Computed values

| Formula | Symmetry | Method | Result |
|---|---|---|---|
| YBaSb | P4/nmm | PET-OMat-S (machine-learned potential) | cell volume V (Z = 2) 219.4 Å³ |
| Ca$_{2}$SrN$_{2}$ | P$\bar{3}$m1 | r2SCAN | cell volume V (5 atoms) 92.27 Å³ |
| SnPd$_{4}$ | Cmmm | PET-OMat-S (machine-learned potential) | cell volume V 178.9 Å³; number of atoms in the cell 10 |
| Y3ZrN4 | Cmmm | r2SCAN | cell volume V (16 atoms) 221.3 Å³ |
| rubidium fluoride | Amm2 | r²SCAN+rVV10 | cell volume V (Z = 12) 483.4 Å³ |
| AlPdMg$_{5}$ | P4/mmm | PBEsol+SOC | cell volume V (Z = 1) 141.6 Å³; volume per atom 20.23 Å³ |
| Zn$_{2}$Be$_{2}$STe$_{3}$ | Pmm2 | r2SCAN | cell volume V (8 atoms) 185.8 Å³; volume per atom 23.23 Å³ |
| SbTe | P$\bar{3}$m1 | rev-vdW-DF2 | cell volume V 389.5 Å³; number of atoms in the cell 12 |
| AlB2-type scandium diboride | P6/mmm | LDA | cell volume V 28.70 Å³; number of formula units Z 1 |
| indium suboxide | Fd$\bar{3}$m | r²SCAN+rVV10 | cell volume V (24 atoms) 1409 Å³ |
| GaCuTi$_{2}$ | P4/mmm | PBE | cell volume V 60.12 Å³; number of atoms in the cell 4 |
| cubic PbZrO3 | Pm-3m | CHGNet 0.3.0 (machine-learned potential) | cell volume V (Z = 1) 74.67 Å³; volume per atom 14.93 Å³ |